First-principles data

r²SCAN+rVV10 with HSE06 band edges gives Zn vacancy in MgZnTe2 [I-42d] (remark: further charges may be stable) a 300 K emission peak width (FWHM) for capture of a CBM electron by the -1 charge state of 0.34 eV. r²SCAN with HSE06 band edges predicts that B-site Be (BeB) in B2 S4 Sr1 [P21/c] (4e (0.47, 0.58, 0.57)) (remark: further charges may be stable) has a 300 K emission peak width (FWHM) for capture of a CBM electron by the 0 charge state of 0.43 eV.